{"formula": "ordered W0.5Mo0.5Se2", "sg": "P-6m2", "xc": "PBE+D3(BJ)", "unit cell volume [Å³]": 118.9, "number of atoms in the cell": 6, "volume per atom [Å³]": 19.82}
{"formula": "CdRh2In", "sg": "Fm-3m", "xc": "LDA", "unit cell volume [Å³]": 250.9, "number of formula units Z": 4}